Simulation summary

1. BaSiO3 (Pnma): r²SCAN+rVV10 volume per atom 14.5 A^3/atom